Within PBEsol, K2SrCd2S4 (C2/m) is found to have an energy of formation of -1.18 eV per atom. Tl2CeS3 (C2/m) was studied in r2SCAN+rVV10, where its mean electron mass equals 38.00 electron masses. CaFeCmO4 (Cmc21) was studied in r2SCAN+U, where its energy above hull equals 51 meV/atom, its density equals 7.57 g/cm³, its net moment equals 0.00 μB per formula unit and its formation energy with spin-orbit coupling equals -2.821 eV/atom. A neutral Zn vacancy in ZnO2 (Pa-3) (Zn-rich) was studied in r2SCAN, where its defect formation energy equals 4.57 eV. Within r2SCAN, Sc2FeSn2 (C2/m) is found to have an energy of formation of -0.42 eV per atom. Within r2SCAN, ScZn3 (R-3m) (nonmagnetic calculation) is found to have a calculated band gap of 0.00 eV. MgCd2Be2Te5 (I-4m2) (+3.38% shear strain between [001] and [110]) was studied in r2SCAN (remark: without LO-TO splitting), where its top optical phonon equals 458 cm⁻¹. Within HSE12s, InBPSb (Pmm2) is found to have a density of states within about 0.2 eV of the Fermi level of 0.176 states/eV per atom.